Calculated properties

Task: estimate the GGA-PBEsol result for hexagonal URhAl (P-62m, no. 189) (remark: other calculations of this phase find no net moment).
Answer: total magnetic moment 1.78 μB per formula unit

Task: estimate the r²SCAN result for orthorhombic Ca6Au5Sb (Immm, no. 71).
Answer: total magnetic moment 0.00 μB per formula unit

Task: estimate the WC result for Mn2CoNi (P4/mmm).
Answer: total magnetic moment 8.74 μB per formula unit

Task: estimate the DFT-LDA result for tetragonal Ni5Au (P4/mmm, no. 123) (remark: another spin order may be lower).
Answer: total magnetic moment 2.79 μB per formula unit